Computed values

Formula, Space group, Functional, Result
Li₂Si₂O₅ (lithium disilicate), "Ccc2, No. 37", r2SCAN+rVV10, conventional cell volume (36 atoms) 401.8 Å³
marcasite FeTe2, Pnnm, HSE06, unit cell volume 127.2 Å³; number of atoms in the cell 6